Simulation summary

- ferroelectric LiTaO3 (space group R3c): HSE06 net magnetic moment 0.00 μB per formula unit